Crystal & Symmetry & Theory & Result \\
\hline
strontium hexafluoroaurate (SrAu$_{2}$F$_{12}$) & P-4m2, no. 115 & r2SCAN+rVV10 & electron mass (in the ab plane) 2.1 m_e; electron mass (along c) 1.5 m_e \\
C$_{13}$H$_{13}$BrF$_{3}$NO$_{5}$ & P-1, no. 2 & r2SCAN+rVV10 & electron mass (at 25° from the normal to the bc plane) 6.0 m_e; electron mass (at 3° from [10−1]) 7.0 m_e \\
Rb4La3CeSe8 & R-3m & r2SCAN+rVV10 & electron mass (in the ab plane) 11 m_e; electron mass (along c) 44 m_e \\
YInSe$_{3}$ & P3m1, no. 156 & r2SCAN+rVV10 & electron mass (in the ab plane) 0.20 m_e; electron mass (along c) 0.22 m_e \\